According to PBEsol+DMFT at 600 K, paramagnetic, LaCoI (P-3m1) (double counting: following, kelvin: 600) has a DMFT bandgap E_g in the PM phase of 0.0 eV, a correlation-induced mass enhancement calculated with DMFT of 1.6, a DMFT Sommerfeld coefficient per mole of formula units of 14.1 mJ/(mol K²), a largest long-lived local moment of the paramagnet along a single axis from dynamical mean-field theory of 0.4 Bohr magnetons and a max. local √⟨m_z²⟩ (DMFT) of 1.46 Bohr magnetons.
According to PBEsol+DMFT at 600 K, paramagnetic, CsFe2Zn2As3 (P4mm) (double counting: following, kelvin: 600) has a DMFT bandgap E_g in the PM phase of 0.0 eV, a largest long-lived local moment of the paramagnet along a single axis from dynamical mean-field theory of 3.2 Bohr magnetons and a max. local √⟨m_z²⟩ (DMFT) of 3.33 Bohr magnetons.